Calculated properties

| Crystal | Space group | Functional | Result |
|---|---|---|---|
| Ba3PtSb2 | Pnma | r2SCAN meta-GGA | ΔEf -1.2 eV per atom |
| KLi2BO3 | Pnma, orthorhombic | r2SCAN meta-GGA | NN B–O separation 1.38 angstrom; NN Li–O separation 1.86 angstrom; NN K–O separation 2.62 angstrom |
| Mg2MnF6 | P-31m | HSE06 hybrid DFT | calculated min. direct gap 6.14 eV |
| LaPdAuSi2 | I-4m2, tetragonal | r2SCAN meta-GGA | interband ε2 at 3 eV 9.5; interband ε2 at 5 eV 8.0 |